DFT results

- CaCo$_{2}$Ge$_{2}$ (I4/mmm, no. 139), dilute P dopant: DFT (r2SCAN) (remark: it replaces Ge; with a chemical potential of -0.48 eV for the replaced atom) heat of solution with respect to the pure elemental solute -1.69 eV
- BaCuF$_{7}$Zn (P2$_{1}$/c, no. 14): DFT (r2SCAN) average volume per atom 12.8 Å^3/atom